- ScBeGa (space group P63/mmc): DFT (r2SCAN) unit-cell volume 92.82 Å³, number of formula units Z 2, volume per atom 15.47 Å³
- Ag8As (space group I4/mmm): DFT-PBEsol unit cell volume 302.8 Å³, number of formula units Z 2, volume per atom 16.82 Å³
- LaTiSb3 (space group Pbcm): r²SCAN+rVV10 unit cell volume (20 atoms) 531.4 Å³
- K2ScCuI6 (space group Fm-3m): PET-OMat-S (machine-learned potential) volume of the conventional unit cell 1543 Å³, number of atoms in the cell 40
- MgNiO2 (space group Pmmm): DFT-PBEsol volume of the unit cell 35.88 Å³, number of formula units Z 1
- MgNi3P2 (space group C2/m): DFT (r2SCAN) unit cell volume 448.6 Å³, number of atoms in the cell 36, volume per atom 12.46 Å³
- LuInTe2 (space group R3m): PET-OMAD-S (machine-learned potential) volume of the conventional unit cell (hexagonal axes, Z = 3) 371.3 Å³
- GaVTe4 (space group P2/m): PBE+D3(BJ) volume of the conventional unit cell 153.5 Å³, number of atoms in the cell 6